First-principles data

Sr2Cu3Au (No. 69); r²SCAN; n(Cu 3d) per atom summed over filled states: 9.9; Cu 3d-band center vs. E_F (occupied states): -2.84 eV; n(Au 5d) per atom summed over filled states: 9.8; Au 5d-band center vs. E_F (occupied states): -4.97 eV
Rb2PaI6 (Fm-3m); r2SCAN+rVV10; highest spin moment in any atom-centred sphere: 1.03 μ_B
Sc2IrCuIn4 (No. 38); r²SCAN; V_zz at the Cu nucleus: 2.49 ×10²¹ V/m²; Cu quadrupolar asymmetry parameter η_Q: 0.59; magnitude of C_Q(Cu): 13.3 MHz; maximum copper nuclear quadrupole resonance (NQR) frequency: 7.00 MHz
Y7Rh2Te2 (No. 44); r²SCAN; shear modulus G: 29 GPa; Young's modulus E: 76 GPa
NdTa7O19 (No. 188); r2SCAN shifted to the HSE06 gap (remark: 4f levels left out); energy at which direct absorption first reaches 1 per micrometre: 5.00 eV; calculated absorption onset relative to the band gap: 0.23 eV; energy at which direct absorption first reaches 10 per micrometre: 5.27 eV; direct-transition absorption coefficient α(589 nm): 0.00 per μm; maximum theoretical PV efficiency for a 0.5-micrometer-thick absorber (direct absorption only): 0.0 %
Heusler Fe2TiGa; r2SCAN with spin–orbit coupling; orbital moment of Fe for a-axis magnetisation: 0.081 μ_B; orbital moment of Ti for a-axis magnetisation: -0.018 μ_B; orbital moment of Ga for a-axis magnetisation: 0.002 μ_B
K8NaLi3Sb4 (No. 44); PET-MAD-S 1.6 (machine-learned potential) (remark: without LO-TO splitting); top zone-centre optical mode: 254 cm^-1
Cs3RbTl2F9 (P-3m1); r²SCAN; optical reflectivity R at 450 nm: 3 %; optical reflectivity R at 550 nm: 4 %; optical reflectivity R at 633 nm: 4 %; optical reflectivity R at 650 nm: 4 %
NaLiAu2F8 (No. 12), under biaxial strain of +3.6% in the (001) plane, other dimensions fixed; HSE; lowest Γ-point phonon frequency excluding acoustic modes (imaginary reported as negative): -110.9 cm^-1
Sc4SnN3 (No. 194); r²SCAN; incompressibility: 151 GPa
Ge2AsTe4 (No. 12); r2SCAN+rVV10; volume: 28.0 A^3/atom
AgSO4 (No. 82); r²SCAN; elastic stiffness constant C16: -13.8 GPa
Cu2Zn3(AsO4)4 (No. 1); r²SCAN; elastic stiffness constant C11: 85.9 GPa; elastic stiffness constant C12: 21.9 GPa; elastic stiffness constant C13: 39.2 GPa; elastic stiffness constant C22: 62.2 GPa; elastic stiffness constant C23: 37.9 GPa; elastic stiffness constant C33: 155 GPa
MgB2C2 (No. 64), Al_C center, Wyckoff position 16g (0.12, 0.17, 0.22), chemical potential limit giving the lowest defect formation energy; r2SCAN with HSE06 band edges (remark: further charges may be stable); E_form at the VBM (q = +3): 2.59 eV; E_form at the VBM (q = +2): 3.40 eV; E_form at the VBM (q = +1): 4.49 eV; E_form at the VBM (q = 0): 6.33 eV
Mn3Pt4Ni4 (No. 71), under biaxial strain of -2.25% in the (001) plane; GGA-PBEsol (remark: not the ground state); maximum first-shell bond length around manganese: 2.859 Å; (001) out-of-plane strain: 2.021 %
Hf2ZrN2 (No. 160), V_Hf (q = 0) center (site 1 of 2), simulation box of 35 atoms; r²SCAN; mean outward relaxation of the nearest neighbours around the defect: 0.059 Å; greatest distance moved by any host atom: 0.091 Å